Q: What does r2SCAN+U give for trigonal CrHgKF6 (space group P-31c, #163)?
A: The magnetic moment per atom is 0.0 μB per atom.

Q: What does DFT-PBEsol give for Al2CuO4 spinel (+0.5% uniaxial strain along [111])?
A: The magnetic moment per atom is 0.1 μB per atom.

Task: estimate the DFT-r2SCAN result for tetragonal Co2ZrB2 (space group I4/mmm, #139).
Answer: magnetic moment per atom 0.0 μB per atom

Task: estimate the r2SCAN+rVV10 result for trigonal AlHoTeO6 (space group P312, #149) (remark: 4f moments left out).
Answer: magnetic moment per atom 0.0 μB per atom

Q: What does DFT-r2SCAN give for Zn2GeSiP4 (space group I-4)?
A: The magnetic moment per atom is 0.0 μB per atom.

Task: estimate the DFT-r2SCAN result for orthorhombic Al2In3La3 (space group Cmcm, #63).
Answer: magnetic moment per atom 0.2 μB per atom

Task: estimate the DFT-r2SCAN result for hexagonal MoTi4C4N (space group P63/mmc, #194).
Answer: magnetic moment per atom 0.0 μB per atom

Task: estimate the r2SCAN+rVV10 result for HgAl2S4 (space group Fd-3m).
Answer: magnetic moment per atom 0.0 μB per atom

Task: estimate the DFT-HSE06 result for rutile MoO2 (space group P42/mnm, #136).
Answer: magnetic moment per atom 0.0 μB per atom

Task: estimate the r2SCAN+U+rVV10 result for monoclinic Mn2Cl3F (space group C2/m, #12).
Answer: magnetic moment per atom 0.0 μB per atom

Q: What does DFT-r2SCAN give for trigonal Ca2LiRb3F9 (space group P-3m1, #164)?
A: The magnetic moment per atom is 0.1 μB per atom.

Task: estimate the r2SCAN+U result for orthorhombic FeSr2Ge2O7 (space group P21212, #18).
Answer: magnetic moment per atom 0.0 μB per atom